crystal & symmetry & functional & remark & r2SCAN+U BTE phonon thermal conductivity κ$_{ph}$ in the direction of poorest heat conduction at 300 K [W m⁻¹ K⁻¹] & ratio of κ$_{ph}$ along the most conductive direction to that along the least conductive (300 K, Boltzmann equation, r²SCAN+U) & r2SCAN+U+rVV10 mean lattice thermal conductivity κ$_l$ at 300 K [W m⁻¹ K⁻¹] \\
\hline
TiICl$_2$ & P$\bar{1}$ & Boltzmann equation in r²SCAN+U+rVV10 & without scattering by spins & 0.58 & 5.30 & 2.01 \\